DFT-r2SCAN predicts that α-GaGeTe has a unit cell volume (hexagonal axes) of 517.1 Å³, a number of formula units Z of 6 and a volume per atom of 28.73 Å³.
Stillinger-Weber (force field) gives wurtzite CdTe (P63mc) a unit cell volume (Z = 2) of 137.7 Å³.
DFT-r2SCAN predicts that Ta₅N₆ (P6₃/mcm) has a cell volume V (Z = 2) of 242.7 Å³.
DFT-r2SCAN predicts that Cs2KSrF6 (Fm-3m) has a conventional cell volume (Z = 4) of 898.8 Å³ and a volume per atom of 22.47 Å³.
r²SCAN+rVV10 predicts that PrAuBi₂ (P4/nmm) has a unit-cell volume of 216.8 Å³ and a number of formula units Z of 2.
DFT-r2SCAN predicts that CaCu2Ga (R-3m) has a cell volume (hexagonal axes, 12 atoms) of 227.1 Å³.
PET-OMat-S (machine-learned potential) gives antifluorite Rb2Te (Fm-3m) a unit cell volume of 636.8 Å³ and a number of atoms in the cell of 12.
DFT-r2SCAN gives Y₂PdSn₄ (Amm2) a volume of the conventional unit cell (14 atoms) of 350.0 Å³ and a volume per atom of 25.00 Å³.
r²SCANh gives SrZrSe₃ (Pnma) a unit-cell volume (Z = 4) of 523.4 Å³.
DFT-r2SCAN predicts that half-Heusler TmNiBi has a volume of the unit cell (Z = 4) of 258.5 Å³.
PBE+D3(BJ) gives cuprite-type Ag₂O a unit-cell volume of 108.6 Å³ and a number of atoms in the cell of 6.
PBE+D3(BJ) predicts that Pt₂SSe₂Te (P3m1) has a conventional cell volume of 121.9 Å³, a number of formula units Z of 1 and a volume per atom of 20.31 Å³.
DFT-PBEsol predicts that TaVC₂ (R3̄m) has a unit cell volume (hexagonal axes) of 118.7 Å³, a number of formula units Z of 3 and a volume per atom of 9.895 Å³.
DFT-PBEsol gives Na₄WO₅ (I4) a volume of the conventional unit cell (Z = 2) of 251.3 Å³.
DFT-PBEsol predicts that MgAgZn2 (I-4m2) has a cell volume (8 atoms) of 126.5 Å³.
DFT-PBEsol predicts that TaV6 (I4/mmm) has a unit cell volume of 191.3 Å³ and a number of formula units Z of 2.